compound & functional & shortest distance across [Å] & interface dipole [eV] \\
\hline
TiGe2(010) [Fddd]/Si2CN4(100) [Aea2] stack & r²SCAN+rVV10 & 2.01 & 0.05 \\
Ir(111) [Fm-3m]/CdS(10-10) [P63mc] stack & r²SCAN+rVV10 & 2.38 & 0.81 \\
TiN(100) [Fm-3m]/Sr3Ti2O7(001) [I4/mmm] stack, lattice match 2 & r²SCAN+rVV10 & 1.82 & 1.43 \\
R-3m HgIn(01-12) on Ia-3 Y2O3(110) & r²SCAN+rVV10 & 2.21 & 1.93 \\